1. HgZnSe2 (P-4m2): r2SCAN + spin-orbit coupling (remark: The undoped crystal's own electrons and holes change the coefficient by 10 μV/K or more up to 10¹⁸ per cm³ at 600 K and up to 10¹⁹ at 900 K, and the second set's often at heavier doping and lower temperature too. Those values, of which some even have their sign reversed, hang on the gap, and on giving electrons and holes the same relaxation time. r2SCAN usually makes a gap too narrow. HSE06 gives these bands a gap of 0.79 eV) conductivity-to-relaxation-time ratio (undoped, a direction, 300 K) 0.0024 ×10¹⁸ per Ω m s, conductivity-to-relaxation-time ratio (undoped, a direction, 600 K) 0.15 ×10¹⁸ per Ω m s, conductivity-to-relaxation-time ratio (undoped, a direction, 900 K) 0.69 ×10¹⁸ per Ω m s, undoped electrical conductivity over relaxation time along the c axis at room temperature 0.0015 ×10¹⁸ per Ω m s, undoped electrical conductivity over relaxation time along the c axis at 600 K 0.099 ×10¹⁸ per Ω m s, undoped electrical conductivity over relaxation time along the c axis at 900 K 0.50 ×10¹⁸ per Ω m s
2. NdPdAs (P6_3/mmc, no. 194): HSE06 conductivity-to-relaxation-time ratio (undoped, a direction, 300 K) 90 ×10¹⁸ per Ω m s, conductivity-to-relaxation-time ratio (undoped, a direction, 600 K) 95 ×10¹⁸ per Ω m s, conductivity-to-relaxation-time ratio (undoped, a direction, 900 K) 100 ×10¹⁸ per Ω m s, undoped electrical conductivity over relaxation time along the c axis at room temperature 30 ×10¹⁸ per Ω m s, undoped electrical conductivity over relaxation time along the c axis at 600 K 35 ×10¹⁸ per Ω m s, undoped electrical conductivity over relaxation time along the c axis at 900 K 40 ×10¹⁸ per Ω m s
3. Sr3Al2Si2 (Immm, no. 71): HSE06 + spin-orbit coupling undoped electrical conductivity over relaxation time along the c axis at room temperature 11 ×10¹⁸ per Ω m s, undoped electrical conductivity over relaxation time along the c axis at 600 K 11 ×10¹⁸ per Ω m s, undoped electrical conductivity over relaxation time along the c axis at 900 K 11 ×10¹⁸ per Ω m s
4. Ag2CdSiTe3Se (Cm): HSE06 + spin-orbit coupling intrinsic conductivity normalised by the relaxation time τ at 600 K 0.00016 ×10¹⁸ per Ω m s, intrinsic conductivity normalised by the relaxation time τ at 900 K 0.0086 ×10¹⁸ per Ω m s
5. BiScO4 (Cmmm, no. 65): HSE06 + spin-orbit coupling intrinsic conductivity normalised by the relaxation time τ at 900 K 7.9e-05 ×10¹⁸ per Ω m s
6. LaAs2P3 (P2_1/m, no. 11): HSE06 + spin-orbit coupling undoped electrical conductivity over relaxation time along the third principal axis at room temperature 0.14 ×10¹⁸ per Ω m s, undoped electrical conductivity over relaxation time along the third principal axis at 600 K 0.91 ×10¹⁸ per Ω m s, undoped electrical conductivity over relaxation time along the third principal axis at 900 K 2.1 ×10¹⁸ per Ω m s
7. TiPdGe (Pnma, no. 62): r2SCAN + spin-orbit coupling (remark: The undoped crystal's own electrons and holes change the coefficient by 10 μV/K or more up to 10²⁰ per cm³ at 300 K, up to 10²¹ at 600 K and up to 10²¹ at 900 K, and the second set's often at heavier doping and lower temperature too. Those values hang on the overlap, and on giving electrons and holes the same relaxation time. HSE06 gives these bands no gap) undoped electrical conductivity over relaxation time along the c axis at room temperature 12 ×10¹⁸ per Ω m s, undoped electrical conductivity over relaxation time along the c axis at 600 K 20 ×10¹⁸ per Ω m s, undoped electrical conductivity over relaxation time along the c axis at 900 K 28 ×10¹⁸ per Ω m s
8. Ag2AuAsS4 (I-4, no. 82): HSE06 + spin-orbit coupling conductivity-to-relaxation-time ratio (undoped, a direction, 600 K) 0.0013 ×10¹⁸ per Ω m s, conductivity-to-relaxation-time ratio (undoped, a direction, 900 K) 0.042 ×10¹⁸ per Ω m s, undoped electrical conductivity over relaxation time along the c axis at 600 K 0.0012 ×10¹⁸ per Ω m s, undoped electrical conductivity over relaxation time along the c axis at 900 K 0.039 ×10¹⁸ per Ω m s